DFT results

* orthorhombic Cd4SSe2Te (space group Cmmm, No. 65): r2SCAN meta-GGA incompressibility 67 GPa
* orthorhombic Sr6Sb3O (space group Cmc21, No. 36): r²SCAN+rVV10 incompressibility 30 GPa